crystal; symmetry; case; theory; result
L12 TiAl3; Pm-3m; spin-orbit: if heavy; r²SCAN; "logarithmic mean energy of the phonons that couple 28.7 meV; product of λ and the phonons' mean square energy in r2SCAN, with any correction for spin-orbit coupling 323 meV²"
GaPr4Se3; R-3m, rhombohedral; spin-orbit: if heavy; r²SCAN; "logarithmic mean energy of the phonons that couple 10.5 meV; London penetration depth without defects in r2SCAN, with any correction for spin-orbit coupling 73 nm; coherence length without defects in r2SCAN, with any correction for spin-orbit coupling 457 nm; spread of the superconducting gap over the Fermi surface in r2SCAN, with any correction for spin-orbit coupling 74 %; product of λ and the phonons' mean square energy in r2SCAN, with any correction for spin-orbit coupling 83 meV²"
Sn5Ba3; Cmcm, orthorhombic; -; GGA-PBEsol; "logarithmic mean energy of the phonons that couple 9.0 meV; London penetration depth without defects 109 nm; coherence length without defects 635 nm; product of λ and the phonons' mean square energy 51 meV²"
LiB12; I-42m, tetragonal; spin-orbit: if heavy; r²SCAN; "logarithmic mean energy of the phonons that couple 19.3 meV; London penetration depth without defects in r2SCAN, with any correction for spin-orbit coupling 127 nm; coherence length without defects in r2SCAN, with any correction for spin-orbit coupling 2 nm; spread of the superconducting gap over the Fermi surface in r2SCAN, with any correction for spin-orbit coupling 20 %; product of λ and the phonons' mean square energy in r2SCAN, with any correction for spin-orbit coupling 5818 meV²"
InCo3Zr3; Cmcm, orthorhombic; -; GGA-PBEsol; "logarithmic mean energy of the phonons that couple 15.0 meV; London penetration depth without defects 77 nm; coherence length without defects 293 nm; spread of the superconducting gap over the Fermi surface 47 %; product of λ and the phonons' mean square energy 154 meV²"
beta-strontium disilicide; -; -; GGA-PBEsol; "logarithmic mean energy of the phonons that couple 20.6 meV; London penetration depth without defects 64 nm; coherence length without defects 4001 nm; product of λ and the phonons' mean square energy 239 meV²"